compound	space group	theory	result
hexagonal Cu1 La1 P1	No. 187	r²SCAN	cell volume (3 atoms) 60.30 Å³
monoclinic Eu2 Se5 Y2	No. 15	r²SCAN	unit-cell volume (Z = 8) 2118 Å³; volume per atom 29.41 Å³
orthorhombic Au2 C5 Ir1 V2	No. 44	GGA-PBE	unit cell volume 216.0 Å³; number of formula units Z 2
Y3LuAg2O4	Amm2	MACE-MPA-0 (machine-learned potential)	conventional cell volume 367.9 Å³; number of formula units Z 2
Ti2N2O	Fmmm	r2SCAN+D3(BJ)-ATM	unit cell volume (Z = 4) 280.2 Å³
trigonal Ag1 Ir2 Rh3	No. 156	optB88-vdW	volume of the unit cell (Z = 1) 89.41 Å³
tetragonal Ba2 F6 Ni1	No. 139	r2SCAN+U	cell volume V 268.0 Å³; number of formula units Z 2
Cs2W3O9(TeO3)	P63	GGA-PBE	cell volume V (36 atoms) 614.2 Å³; volume per atom 17.06 Å³